Computed values

- ordered AlP0.5Sb0.5 (P3m1), +2% biaxial strain parallel to (0001): r2SCAN lowest zone-center optical phonon frequency (negative if imaginary) 76.90 cm^-1
- LiCa2AgF6 (R3): PBEsol lowest zone-center optical phonon frequency (negative if imaginary) 54.41 cm^-1, mean high-frequency relative permittivity 2.418, long-wavelength refractive index n_∞ averaged over polarisation directions 1.555, double refraction (n_e − n_o) -0.008